Computed values

According to DFT-r2SCAN, monoclinic FeCo8Ir3B4 [No. 6] has a dω/dP of the highest-frequency Γ-point mode of 3.38 cm⁻¹ per GPa, a −∂ln ω/∂ln V of the highest-frequency phonon at Γ of 1.31, a pressure derivative of the highest Raman-active phonon frequency of 3.38 cm⁻¹ per GPa, a γ_min for Γ-point modes with ω > 50 cm⁻¹ of 0.81, a bulk modulus under hydrostatic pressure of 259 GPa and an ω_max(Γ) without LO-TO splitting of 668 cm-1.
At the r2SCAN+U level, tetragonal Pt2TiO6 [No. 136] shows a dω/dP of the highest-frequency Γ-point mode of 4.99 cm⁻¹ per GPa, a −∂ln ω/∂ln V of the highest-frequency phonon at Γ of 1.58, a pressure derivative of the highest Raman-active phonon frequency of 4.99 cm⁻¹ per GPa, a γ_min for Γ-point modes with ω > 50 cm⁻¹ of -11.36, a bulk modulus under hydrostatic pressure of 253 GPa and an ω_max(Γ) without LO-TO splitting of 799 cm-1.